Computed values

Task: estimate the DFT-PBEsol result for MoPd<sub>4</sub> (space group R-3m) (+1.5% biaxial strain in the (0001) plane) (remark: without LO-TO splitting).
Answer: top zone-centre optical mode 246 1/cm